Simulation summary

r2SCAN meta-GGA gives ZnCo2Te4 (Fd-3m) a calculated band gap with spin-orbit coupling of 0.00 eV. r2SCAN meta-GGA predicts that Ca<sub>4</sub>PRh (P4/mmm) has a plasma frequency of 3.18 eV, a rms Fermi velocity of 4.13 ×10⁵ m/s, a resistivity times mean free path of 21.1 ×10⁻¹⁶ Ω m², a lowest plasma frequency of 2.36 eV, a highest plasma frequency of 3.52 eV and a resistivity times mean free path along best axis of 17.9 ×10⁻¹⁶ Ω m². r2SCAN meta-GGA predicts that Al<sub>2</sub>ScZn<sub>2</sub> (I4/mmm) has a quadrupole coupling size (Zn) of 7.01 MHz, a highest NQR line (Zn) of 2.10 MHz, a field gradient Vzz (Al) of -0.69 ×10²¹ V/m², a field gradient's asymmetry (Al) of 0.00, a quadrupole coupling size (Al) of 2.45 MHz and a highest NQR line (Al) of 0.736 MHz. r2SCAN meta-GGA gives AsNb<sub>2</sub>Zr (Cmcm) a states at the Fermi level of 0.44 per eV per atom. HSE06 hybrid DFT gives Al<sub>2</sub>La<sub>2</sub>O<sub>7</sub>Ra (I4/mmm) a calculated band gap of 4.25 eV. r2SCAN meta-GGA predicts that AuFeZn<sub>6</sub> (P4/mmm) has a bulk modulus of 116 GPa. r2SCAN meta-GGA predicts that Li<sub>2</sub>MoNbO<sub>6</sub> (R3) has a volume of 10.4 Å³ per atom. r2SCAN with HSE06 band edges predicts that Zn on Be's site in BeZnSi2P4 (I-4) (in the growth that favours it most) has a formation energy with Fermi level in mid gap of 0.02 eV. HSE06 hybrid DFT predicts that CuF<sub>6</sub>Zn<sub>2</sub> (P4<sub>2</sub>/mnm) has a calculated band gap of 4.43 eV. HSE06 hybrid DFT gives the C<sub>18</sub>H<sub>12</sub>CuKN<sub>2</sub>O<sub>2</sub> (010) surface (P-1) (terminated by H over H (out of CH), half a plane of H, C, half a plane of C, C (out of C<sub>2</sub>H), half a plane of C, half a plane of C, H, CH (out of C<sub>2</sub>H), half a plane of C, H, N, half a plane of H, C (out of CH), H, 2 C, C and H, from the bulk band edges) a surface ionization energy of 4.17 eV. r2SCAN with HSE06 band edges gives the amorphous ZrO<sub>2</sub>–crystalline W<sub>3</sub>MoN<sub>4</sub> interface (remark: a learned potential made the glass; doubtful) a hole barrier of 4.112 eV. DFT-LDA gives Au<sub>3</sub>Ta (I4/mmm) a density of states within about 0.2 eV of the Fermi level of 0.369 states/eV per atom and a mean Fermi velocity of 5.429 10⁵ m/s.